First-principles data

crystal; space group; system; method; result
ferroelectric BaAl₂O₄; -; (0001) surface plane, BaO termination above Ba₃O₃, from the bulk band edges; DFT-r2SCAN; CBM depth below vacuum 0.42 eV
Zr3O; R-3c; +2.25% uniaxial strain along [11-20]; SCAN+rVV10; density of states within about 0.2 eV of the Fermi energy 0.413 states/eV per atom
triclinic SrAl₂(P₂O₇)₂; P1̄, No. 2; negative charge carriers (e⁻); HSE06 + spin-orbit coupling; "thermopower at 300 K for a doping level of 1e+18 cm⁻³ -432 uV/K; thermopower at 300 K for a doping level of 1e+19 cm⁻³ -240 uV/K; thermopower at 300 K for a doping level of 1e+20 cm⁻³ -84 uV/K; thermopower at 300 K for a doping level of 1e+21 cm⁻³ -20 uV/K"
orthorhombic GeH₃Cl; Cmc2₁, No. 36; -; r2SCAN+rVV10; "hole effective mass along the c axis 0.88 mₑ; hole effective mass along [100] 1.2 mₑ; hole effective mass along b 13 mₑ"